DFT results

We ran r²SCAN+rVV10 on LaC<sub>2</sub>BrO<sub>6</sub> (C2/c) and found that its magnetic moment is 0.00 μB per formula unit. When Ni<sub>4</sub>Pt<sub>2</sub>Mn (C2/m) is calculated with r2SCAN meta-GGA (remark: another spin order may be lower), the magnetic moment is 7.71 μB per formula unit. When Y<sub>3</sub>C<sub>4</sub>Br<sub>2</sub> (C2/m) is calculated with r²SCAN+rVV10, the total spin moment is 0.00 μB per formula unit. When Co<sub>3</sub>Nb (P6<sub>3</sub>mc) is calculated with RPBE, the magnetic moment per formula unit is 2.82 μB.